First-principles data

Task: estimate the GFN1-xTB (tight binding) result for Al₅PAs₄ (R3̄m).
Answer: unit-cell volume (hexagonal axes, 30 atoms) 498.8 Å³

Q: What does HSE06 give for LiC2N2Br (C2/m)?
A: The unit-cell volume is 221.9 Å³ and the number of formula units Z is 2.

Q: What does r²SCAN+U give for alpha-AgVO3 (C2/c)?
A: The unit-cell volume is 578.4 Å³, the number of formula units Z is 8 and the volume per atom is 14.46 Å³.

Q: What does PBEsol give for NaTaO3 (R3c)?
A: The unit-cell volume (hexagonal axes) is 355.8 Å³ and the number of formula units Z is 6.

Q: What does HSE06 give for Ag2O (P42/mnm)?
A: The unit-cell volume (6 atoms) is 96.67 Å³.

Q: What does r²SCAN give for NiS (P4₂/m)?
A: The unit-cell volume (Z = 8) is 231.0 Å³.

Q: What does r²SCAN give for RuFeRhGa (F4̄3m)?
A: The unit-cell volume (16 atoms) is 212.8 Å³.

Q: What does MACE-MPA-0 (machine-learned potential) give for C11b NbSi₂?
A: The unit-cell volume is 88.31 Å³ and the number of formula units Z is 2.

Q: What does r²SCAN give for V2NiSi2 (C2/m)?
A: The unit-cell volume is 255.0 Å³, the number of atoms in the cell is 20 and the volume per atom is 12.75 Å³.

Task: estimate the PBE result for Pb₂TiNbO₆ (P4/mmm).
Answer: unit-cell volume 130.9 Å³ and number of atoms in the cell 10

Q: What does r²SCAN give for YS₂ (C2/m)?
A: The unit-cell volume is 275.6 Å³ and the number of atoms in the cell is 12.

Task: estimate the PET-OMat-S (machine-learned potential) result for CaYPd₂As₂ (P3̄m1).
Answer: unit-cell volume 127.6 Å³, number of atoms in the cell 6 and volume per atom 21.26 Å³

Q: What does r²SCAN give for FeRh4ZnIn2 (P4/mmm)?
A: The unit-cell volume (Z = 1) is 119.2 Å³.

Q: What does PBE+D3(BJ) give for WMoSe₄ (P6̄m2)?
A: The unit-cell volume (6 atoms) is 118.4 Å³.

Q: What does PET-OMat-S (machine-learned potential) give for B1 RbBr?
A: The unit-cell volume is 346.2 Å³ and the number of formula units Z is 4.

Q: What does r²SCAN+U give for Bi₂FeGaO₆ (Pc)?
A: The unit-cell volume (20 atoms) is 247.4 Å³ and the volume per atom is 12.37 Å³.

Q: What does GAM give for Mo₂Al (P3̄m1)?
A: The unit-cell volume is 45.94 Å³, the number of atoms in the cell is 3 and the volume per atom is 15.31 Å³.

Q: What does rMS-RPBEl give for K₂GeH₆ (P3̄m1)?
A: The unit-cell volume is 135.7 Å³ and the number of formula units Z is 1.

Task: estimate the SevenNet-0 (machine-learned potential) result for Hf₁₅Co (Cmmm).
Answer: unit-cell volume (Z = 2) 685.3 Å³ and volume per atom 21.41 Å³

Q: What does r²SCAN give for monazite-type SrSeO₄?
A: The unit-cell volume is 350.2 Å³ and the number of formula units Z is 4.

Q: What does SevenNet-l3i5+D3(BJ) (machine-learned potential) give for Hg₂Br₃I (Cm)?
A: The unit-cell volume is 400.3 Å³ and the number of formula units Z is 2.

Q: What does PET-OMat-S (machine-learned potential) give for zinc-blende MnN?
A: The unit-cell volume is 79.71 Å³ and the number of formula units Z is 4.

Q: What does HSE06 give for Ag₃F₂ (P6₃/mcm)?
A: The unit-cell volume (10 atoms) is 152.6 Å³.

Q: What does r²SCAN+rVV10 give for Li₂SnSe₃ (Cmc2₁)?
A: The unit-cell volume is 605.3 Å³ and the number of atoms in the cell is 24.

Q: What does r²SCAN give for CdSrSc₄O₈ (P3̄1m)?
A: The unit-cell volume (Z = 1) is 229.5 Å³.

Task: estimate the r²SCAN+rVV10 result for SnSi6C (Pm).
Answer: unit-cell volume 147.7 Å³, number of formula units Z 1 and volume per atom 18.47 Å³

Q: What does PBEsol give for Mg₃La₃Pt₂Zn (P6̄2m)?
A: The unit-cell volume is 207.7 Å³ and the number of formula units Z is 1.

Task: estimate the LDA result for NaI (Fm3̄m).
Answer: unit-cell volume 248.9 Å³ and number of formula units Z 4

Task: estimate the HSE06 result for YAgTe₂ (P2₁2₁2₁).
Answer: unit-cell volume (16 atoms) 480.8 Å³

Task: estimate the LDA result for MgCu₂SiSe₄ (I4̄2m).
Answer: unit-cell volume (Z = 2) 340.3 Å³

Q: What does BEEF-vdW give for Ti₃Mo₂Al (P4/mmm)?
A: The unit-cell volume is 96.81 Å³ and the number of formula units Z is 1.

Q: What does PBE give for SbRuFe₂O₆ (R3)?
A: The unit-cell volume (hexagonal axes, 30 atoms) is 345.2 Å³.